DFT results

* rhombohedral Zn₃Hg₂S₃Te₂ [R3m]: r²SCAN unit cell volume (hexagonal axes) 765.1 Å³, number of formula units Z 3
* monoclinic AlPS₄ [C2/m]: r2SCAN+rVV10 cell volume (24 atoms) 489.1 Å³
* tetragonal CoRh₅Gd₂B₂ [P4/mbm]: PBE+U volume of the unit cell 290.2 Å³, number of formula units Z 2
* elpasolite LaNaCs₂I₆: HSE06 volume of the conventional unit cell (Z = 4) 1998 Å³